Simulation summary

AuLa4Ni3 in Pmm2, No. 25 by DFT (r2SCAN) → net magnetization 0.00 μB/atom
GeO6Sb3 in P2_1, No. 4 by DFT (r2SCAN) → net magnetization 0.00 μB/atom